DFT results

PET-MAD-S 1.6 (machine-learned potential) run on GeSnO₄ [P6₃mc] finished: unit cell volume = 291.8 Å³, number of atoms in the cell = 12
PET-OMat-S (machine-learned potential) run on HgInGaSe₄ [Aem2] finished: unit cell volume = 801.3 Å³, number of formula units Z = 4
PBEsol run on BeZn₂CdSe₄ [P4̄2m] finished: unit cell volume (Z = 1) = 177.4 Å³, volume per atom = 22.17 Å³
r2SCAN run on LaAuZn₃ [Cmcm] finished: unit cell volume (Z = 4) = 399.0 Å³, volume per atom = 19.95 Å³